Simulation summary

Task: estimate the mBEEF result for orthorhombic ordered Zr$_{0.5}$Ti$_{0.5}$O$_{2}$ (Pmn2$_{1}$, orthorhombic).
Answer: volume of the conventional unit cell (12 atoms) 155.2 Å³

Task: estimate the MACE-MPA-0 (machine-learned potential) result for tetragonal BaMgAsCl (P4/nmm, tetragonal).
Answer: unit cell volume (8 atoms) 231.1 Å³

Q: What does DFT-PBEsol give for Y4CuZnGa2 (R-3m)?
A: The volume of the unit cell (hexagonal axes, Z = 3) is 517.6 Å³.

Q: What does r²SCAN+rVV10 give for AuZnI3 (C2/m) (remark: doubtful: the cell's symmetry or starting geometry may have kept it from a lower structure)?
A: The volume of the unit cell (Z = 4) is 709.0 Å³.

Q: What does RPBE give for B2 CoFe (Pm-3m, cubic)?
A: The volume of the conventional unit cell is 23.83 Å³ and the number of formula units Z is 1.

Task: estimate the DFT-r2SCAN result for tetragonal LiRhH (P4/mmm, tetragonal).
Answer: unit cell volume (Z = 1) 29.25 Å³

Q: What does DFT-r2SCAN give for MgZn2SSe2 (Cmc21)?
A: The volume of the unit cell (24 atoms) is 546.5 Å³ and the volume per atom is 22.77 Å³.

Task: estimate the SevenNet-l3i5 (machine-learned potential) result for rhombohedral SrLaBiZrO$_{6}$ (R3, rhombohedral).
Answer: volume of the unit cell (hexagonal axes, Z = 3) 492.0 Å³

Q: What does DFT-r2SCAN give for hexagonal Y$_{3}$Mo$_{2}$Si$_{3}$ (P6$_{3}$/mcm, hexagonal)?
A: The volume of the conventional unit cell is 307.4 Å³ and the number of formula units Z is 2.

Q: What does DFT-r2SCAN give for orthorhombic Fe$_{2}$Al (Immm, orthorhombic)?
A: The conventional cell volume (Z = 2) is 74.70 Å³.

Q: What does DFT-PBEsol give for rhombohedral MgAl (R-3m, rhombohedral)?
A: The unit cell volume (hexagonal axes, 6 atoms) is 114.7 Å³ and the volume per atom is 19.12 Å³.

Task: estimate the DFT-PBE result for Sr2Au3Sb3O8 (R32).
Answer: unit-cell volume (hexagonal axes, Z = 3) 756.5 Å³ and volume per atom 15.76 Å³

Q: What does DFT-PBEsol give for OsAl2 (I4/mmm)?
A: The cell volume V (Z = 2) is 82.69 Å³.

Q: What does PBE+U give for Zn2Cr3FeO8 (C2/m)?
A: The unit cell volume (28 atoms) is 305.8 Å³ and the volume per atom is 10.92 Å³.

Q: What does MACE-MPA-0 (machine-learned potential) give for orthorhombic CaCuP$_{2}$ (Cmcm, orthorhombic)?
A: The cell volume V (16 atoms) is 281.8 Å³.

Task: estimate the DFT-PBEsol result for triclinic LiZnPTe$_{3}$Se (P1, triclinic) (remark: doubtful: the cells may differ in a second way, such as a distortion that only some of them made, so their differences needn't come from the stated change).
Answer: unit-cell volume 198.1 Å³ and number of atoms in the cell 7

Q: What does r²SCAN+U give for triclinic Fe$_{3}$TiO$_{5}$ (P1, triclinic)?
A: The volume of the unit cell is 191.7 Å³, the number of atoms in the cell is 18 and the volume per atom is 10.65 Å³.

Task: estimate the r²SCAN+U result for triclinic MnCr$_{2}$O$_{8}$ (P-1, triclinic).
Answer: unit cell volume 149.3 Å³ and number of atoms in the cell 11

Q: What does rMS-RPBEl give for monoclinic Rb$_{2}$HOBr (P2$_{1}$/m, monoclinic)?
A: The volume of the unit cell (10 atoms) is 307.1 Å³.

Q: What does DFT-PBEsol give for KYGe4 (R-3m)?
A: The unit cell volume (hexagonal axes) is 446.8 Å³ and the number of formula units Z is 3.

Q: What does EAM (force field) give for tetragonal ZrTa$_{5}$Pt$_{2}$ (P-4m2, tetragonal)?
A: The unit cell volume (8 atoms) is 149.0 Å³.

Task: estimate the rVV10 result for Hf2S3Te (Pm).
Answer: unit-cell volume 152.4 Å³ and number of atoms in the cell 6

Q: What does DFT-r2SCAN give for cubic ZrIrCoAl (F-43m, cubic)?
A: The unit cell volume (Z = 4) is 241.6 Å³.

Task: estimate the DFT-r2SCAN result for rhombohedral BaSn$_{3}$O$_{4}$ (R3m, rhombohedral).
Answer: conventional cell volume (hexagonal axes, 24 atoms) 493.0 Å³ and volume per atom 20.54 Å³

Task: estimate the SCAN result for rock-salt sodium fluoride.
Answer: conventional cell volume 93.76 Å³, number of formula units Z 4 and volume per atom 11.72 Å³

Task: estimate the DFT-HSE06 result for Cs2ScAgBr6 (Fm-3m).
Answer: unit-cell volume (40 atoms) 1365 Å³ and volume per atom 34.12 Å³

Q: What does r²SCAN+U give for MnSiO3 (C2/c)?
A: The cell volume V (40 atoms) is 464.4 Å³.

Task: estimate the PBEsol+D3(BJ) result for triclinic C$_{6}$H$_{12}$N$_{2}$Te$_{4}$ (P-1, triclinic).
Answer: cell volume 295.3 Å³ and number of atoms in the cell 24

Q: What does vdW-DF-cx give for tetragonal TlLaOF$_{2}$ (P4/nmm, tetragonal)?
A: The volume of the conventional unit cell (10 atoms) is 179.7 Å³.

Q: What does DFT-r2SCAN give for SrCuTeF (P4/nmm)?
A: The cell volume (Z = 2) is 165.4 Å³.

Q: What does r²SCAN+D4 give for monoclinic Cs$_{3}$Tl$_{2}$InO$_{6}$ (C2/m, monoclinic)?
A: The unit cell volume (Z = 2) is 425.4 Å³.

Task: estimate the DFT-HSE06 result for Ba3PdO4 (I4/mmm).
Answer: unit cell volume 288.7 Å³ and number of formula units Z 2